VW [Pm-3m] | r²SCAN | net magnetization: 0.00 Bohr magnetons per atom
TiNbP [Pnma] | r²SCAN | intrinsic resistivity at 300 K: 35.0 μΩ-cm
CdSiN2 [I-42d] | PET-OMAD-S (machine-learned potential) (remark: without LO-TO splitting) | top zone-centre optical mode: 881 cm^-1
Ti2TcSi2 [P4/mbm], (111) surface | r²SCAN | surface energy: 2.14 J/m^2
ZnHfWO6 [Pbcn], gap: HSE06, wavelength: 480, thickness: 500 | r²SCAN with independent particles and HSE06's gap, at long wavelengths | static refractive index in the independent-particle approximation: 2.14 | long-wavelength birefringence in the independent-particle approximation: 0.096
(010) TiVO4 surface [Imm2], 3.8 Å thick | HSE (remark: doubtful) | surface electron affinity: 4.24 eV
K3Sr2OsO6 [C2/m] | r²SCAN | electric field gradient (EFG) V_zz at strontium nuclei: 10.0 ×10²¹ V/m² | quadrupole asymmetry parameter for strontium: 0.04 | abs(C_Q) for Sr: 73.9 MHz | highest Sr NQR frequency: 12.3 MHz
UW4C4 [P4/m] | r²SCAN | net magnetization: 0.01 Bohr magnetons per atom